Simulation summary

r2SCAN+rVV10 run on orthorhombic Ru₂TiP₃ [No. 31] (remark: the magnetic order is undecided) finished: net moment = 0.1 μB/formula unit
rMS-RPBEl run on orthorhombic MnBAsO [No. 26] finished: total magnetic moment per formula unit = 0.00 μB
mBEEF run on tetragonal Au₂Pd₉Cr [No. 123] (remark: other calculations of this phase find no net moment) finished: total spin moment = 3.74 μB per formula unit
GGA-PBEsol run on ReFe2Al3 [P2/m] (remark: another spin order may be lower) finished: total magnetic moment per formula unit = 0.93 μB
r2SCAN meta-GGA run on tetragonal Re₂NaO₆ [No. 123] finished: net magnetic moment per formula unit = 0.00 μB
r2SCAN meta-GGA run on cubic Al₃CdLiP₄ [No. 215] finished: total spin moment per formula unit = 0.00 μB
r2SCAN meta-GGA run on orthorhombic Zn₂MgCaO₄ [No. 36] finished: magnetic moment = 0.00 μB per formula unit
r2SCAN meta-GGA run on tetragonal PdCoMn₄Ta₆ [No. 139] (remark: another spin order may be lower) finished: magnetic moment = 1.89 μB per formula unit
r2SCAN+rVV10 run on monoclinic NpCaRb₂Te₄ [No. 10] finished: total spin moment per formula unit = 0.00 μB
r2SCAN meta-GGA run on Gd2O2Se [I4/mmm] (remark: other calculations of this phase find no net moment) finished: total magnetic moment = 14.0 μB per formula unit
r2SCAN meta-GGA run on trigonal GaLiAs [No. 164] finished: magnetic moment = 0.00 μB/formula unit
r2SCAN+rVV10 run on monoclinic GaCu₄MnBa₄ [No. 10] (remark: the magnetic order is undecided) finished: total magnetic moment per formula unit = 0.00 μB